Computed values

Compound & Symmetry & Case & Theory & Result \\
\hline
BaAu2GeTe4 & I222 & electrons & HSE06 + SOC & thermopower S with 1e+18 carriers/cm³ at 900 K 7 μV K⁻¹; thermopower S with 1e+19 carriers/cm³ at 900 K -38 μV K⁻¹; thermopower S with 1e+20 carriers/cm³ at 900 K -116 μV K⁻¹ \\
bismuth iron indium oxide (Bi2FeInO6) & No. 146 & - & r2SCAN+U & largest on-site spin moment (sphere-integrated) 3.96 μ_B \\
Sc-Fe-Zn compound Sc3FeZn2 & No. 123 & - & r2SCAN & imaginary dielectric function ε2 (interband only) at 0.5 eV 58; imaginary dielectric function ε2 (interband only) at 0.75 eV 22; imaginary dielectric function ε2 (interband only) at 1 eV 14; imaginary dielectric function ε2 (interband only) at 1.25 eV 17; imaginary dielectric function ε2 (interband only) at 1.5 eV 11; imaginary dielectric function ε2 (interband only) at 2 eV 11 \\
Sr6Mg23 & Fm-3m & - & r2SCAN & distance to the convex hull 0.0 meV/atom; E_coh per atom 1.81 eV/atom; D_calc 2.18 g/cm^3 \\
CaSn3/SiGe(001) Schottky contact & - & - & r2SCAN & interface energy 0.29 J/m^2 \\
MnRu3 & Imm2 & - & r2SCAN & orbital-resolved DOS at EF for Mn 3d (eV⁻¹ per Mn atom) 0.50; orbital-resolved DOS at EF for Ru 4d (eV⁻¹ per Ru atom) 0.77 \\
VOF3 & P21/c & sheet, 1 layer & rVV10 & cleavage energy 0.23 J/m^2 \\
(10-11)-oriented SrMg2P2O8 surface & No. 147 & thickness t = 3.9 Å & r2SCAN & surface IP 6.82 eV \\